First-principles data

BiSbS3 (#5) by DFT (PBE) -> volume of the conventional unit cell 577.3 Å³, number of atoms in the cell 20, volume per atom 28.87 Å³
orthorhombic PtSi (Pnma) by DFT (PBEsol) -> volume of the conventional unit cell 119.1 Å³, number of atoms in the cell 8, volume per atom 14.89 Å³
AgPt2S4 (#227) by r2SCAN meta-GGA -> volume of the conventional unit cell 1082 Å³, number of atoms in the cell 56
PbSe (I-43m) by DFT-LDA -> volume of the conventional unit cell (16 atoms) 805.4 Å³